r²SCAN+U+rVV10 predicts that NaLiCoCl4 [C2] has an electron mass (at 6° from the normal to the bc plane) of 21 m_e and an electron mass (at 6° from c) of 37 m_e.
DFT (r2SCAN) predicts that PrTm3S6 [P21/m] has an electron mass (along b) of 0.40 m_e, an electron mass (at 14° from [101]) of 0.87 m_e and an electron mass (at 16° from [10−1]) of 1.4 m_e.
r²SCAN+rVV10 gives C12H16Cl2N2O [P-1] an electron mass (at 13° from [1−10]) of 4.4 m_e, an electron mass (at 9° from c) of 5.8 m_e and an electron mass (at 23° from [110]) of 20 m_e.
r²SCAN+rVV10 gives Cs3NdTm2Se6 [C2/m] an electron mass (along a) of 0.43 m_e, an electron mass (along b) of 0.44 m_e and an electron mass (normal to the ab plane) of 0.57 m_e.
r²SCAN+rVV10 gives C38H20N4O2 [P-1] an electron mass (at 6° from a) of 2.8 m_e, an electron mass (at 7° from the normal to the ac plane) of 7.2 m_e and an electron mass (at 13° from c) of 20 m_e.
DFT (r2SCAN) predicts that Rb3Sr2BiO6 [C2/m] has an electron mass (at 18° from a) of 0.51 m_e, an electron mass (along b) of 0.56 m_e and an electron mass (at 18° from the normal to the ab plane) of 0.58 m_e.
r²SCAN+rVV10 gives AcBiAs2 [Pm] an electron mass (along b) of 0.12 m_e, an electron mass (along a) of 0.22 m_e and an electron mass (normal to the ab plane) of 0.54 m_e.
r²SCAN+rVV10 predicts that CsKAgBr3 [P21/m] has an electron mass (along b) of 0.42 m_e, an electron mass (at 4° from c) of 0.61 m_e and an electron mass (at 4° from the normal to the bc plane) of 0.91 m_e.
r²SCAN+rVV10 predicts that Rb2AgBr3 [Pnma] has an electron mass (along b) of 0.31 m_e, an electron mass (along a) of 0.41 m_e and an electron mass (along c) of 0.43 m_e.
DFT (r2SCAN) gives SrMnPtO6 [P312] an electron mass (in the ab plane) of 2.0 m_e.
r²SCAN+rVV10 predicts that C13H17ClN4O3 [P-1] has an electron mass (at 13° from [1−10]) of 2.5 m_e and an electron mass (at 22° from a) of 12 m_e.
r²SCAN+U gives Sr2AlMoO6 [I4/mmm] an electron mass (in the ab plane) of 1.4 m_e and an electron mass (along c) of 0.81 m_e.
r²SCAN+rVV10 predicts that In4SnSe8 [R3m] has an electron mass (in the ab plane) of 0.083 m_e and an electron mass (along c) of 0.10 m_e.
r²SCAN+rVV10 predicts that HoY2Ag3S6 [C2/m] has an electron mass (along b) of 0.88 m_e, an electron mass (at 22° from [101]) of 0.92 m_e and an electron mass (at 20° from [10−1]) of 3.0 m_e.
DFT (r2SCAN) predicts that ScAs3O9 [Cc] has an electron mass (along [10−1]) of 0.62 m_e, an electron mass (along b) of 0.63 m_e and an electron mass (at 22° from [101]) of 0.74 m_e.
r²SCAN+rVV10 gives K2SnBr4 [P21212] an electron mass (along c) of 0.31 m_e, an electron mass (along a) of 1.6 m_e and an electron mass (along b) of 3.3 m_e.
DFT (r2SCAN) gives Ra4ZrRu3O12 [R-3m] an electron mass (in the ab plane) of 4.5 m_e and an electron mass (along c) of 17 m_e.
r²SCAN+rVV10 gives trimeric TcOF4 an electron mass (in the ab plane) of 34 m_e.
r²SCAN+rVV10 gives Na3ErBi2Se6 [C2/m] an electron mass (along b) of 0.32 m_e, an electron mass (along a) of 0.32 m_e and an electron mass (normal to the ab plane) of 10 m_e.
DFT (r2SCAN) predicts that CsAsF4 [P21] has an electron mass (along b) of 0.66 m_e, an electron mass (at 2° from a) of 5.2 m_e and an electron mass (at 2° from the normal to the ab plane) of 12 m_e.
r²SCAN+U predicts that MnTiO4 [P2/c] has an electron mass (at 17° from [101]) of 3.2 m_e, an electron mass (along b) of 5.8 m_e and an electron mass (at 11° from [10−1]) of 6.5 m_e.
DFT (r2SCAN) gives CdAs2O6 [P-31m] an electron mass (in the ab plane) of 0.28 m_e and an electron mass (along c) of 0.33 m_e.
r²SCAN+rVV10 gives β-Al2Te3 an electron mass (at 2° from a) of 0.43 m_e, an electron mass (along b) of 1.2 m_e and an electron mass (at 2° from the normal to the ab plane) of 2.5 m_e.
DFT (r2SCAN) gives BiCd2PaO6 [R3] an electron mass (in the ab plane) of 7.7 m_e and an electron mass (along c) of 16 m_e.